DFT results

compound	space group	functional	volume of the conventional unit cell (17 atoms) [Å³]
Bi$_4$Te$_2$O$_9$Br$_2$	P4mm	r²SCAN+rVV10	282.4